Simulation summary

Formula; Symmetry; Method; Result
V4AuSnC2; P-6m2; r²SCAN; "field gradient Vzz (Sn) -29.6 ×10²¹ V/m²; field gradient's asymmetry (Sn) 0.02"
C7H7AgO3S; P21/c; r2SCAN+rVV10; "field gradient Vzz (Ag) -6.09 ×10²¹ V/m²; field gradient's asymmetry (Ag) 0.81; field gradient Vzz (S) -2.13 ×10²¹ V/m²; field gradient's asymmetry (S) 0.61; quadrupole coupling size (S) 3.58 MHz; highest NQR line (S) 1.90 MHz"
K7O2I3; Cmmm; r2SCAN+rVV10; "field gradient Vzz (O) -0.85 ×10²¹ V/m²; field gradient's asymmetry (O) 0.10; quadrupole coupling size (O) 0.523 MHz; highest NQR line (O) 0.157 MHz"
Ba3InRuIrO9; P63mc; r²SCAN; "field gradient Vzz (In) 1.01 ×10²¹ V/m²; field gradient's asymmetry (In) 0.05; quadrupole coupling size (In) 18.8 MHz; highest NQR line (In) 3.13 MHz; field gradient Vzz (Ru) 2.43 ×10²¹ V/m²"
RhPdGa; I4mm; r²SCAN; "field gradient Vzz (Rh) 0.47 ×10²¹ V/m²; field gradient's asymmetry (Rh) 0.00; field gradient Vzz (Pd) -0.86 ×10²¹ V/m²; field gradient's asymmetry (Pd) 0.00; quadrupole coupling size (Pd) 13.7 MHz; highest NQR line (Pd) 4.12 MHz"
YZr2Nb; P4/mmm; r²SCAN; "field gradient Vzz (Nb) 5.23 ×10²¹ V/m²; field gradient's asymmetry (Nb) 0.00; quadrupole coupling size (Nb) 40.5 MHz; highest NQR line (Nb) 6.75 MHz"
Hf2NbCo2; Immm; r²SCAN; "field gradient Vzz (Hf) -7.35 ×10²¹ V/m²; field gradient's asymmetry (Hf) 0.89; quadrupole coupling size (Hf) 599 MHz; highest NQR line (Hf) 117 MHz; field gradient Vzz (Nb) 8.74 ×10²¹ V/m²; field gradient's asymmetry (Nb) 0.31"
AgPb2HCl6; P21/c; r2SCAN+rVV10; "field gradient Vzz (Ag) 8.96 ×10²¹ V/m²; field gradient's asymmetry (Ag) 0.83; field gradient Vzz (Pb) -5.02 ×10²¹ V/m²; field gradient's asymmetry (Pb) 0.56; field gradient Vzz (H) 0.53 ×10²¹ V/m²; field gradient's asymmetry (H) 0.29"
Sr4AsP2; I-42d; r2SCAN+rVV10; "field gradient Vzz (Sr) -2.74 ×10²¹ V/m²; field gradient's asymmetry (Sr) 0.29; quadrupole coupling size (Sr) 20.2 MHz; highest NQR line (Sr) 3.35 MHz; field gradient Vzz (As) 3.50 ×10²¹ V/m²; field gradient's asymmetry (As) 0.00"
Rh3Pt; Pm-3m; r²SCAN; "field gradient Vzz (Rh) 0.20 ×10²¹ V/m²; field gradient's asymmetry (Rh) 0.00; field gradient Vzz (Pt) 0.00 ×10²¹ V/m²"
Ni2P; Pnma; r²SCAN; "field gradient Vzz (P) -2.02 ×10²¹ V/m²; field gradient's asymmetry (P) 0.88"
Ba2SnAs2; P21/c; r2SCAN+rVV10; "field gradient Vzz (Sn) 19.8 ×10²¹ V/m²; field gradient's asymmetry (Sn) 0.59"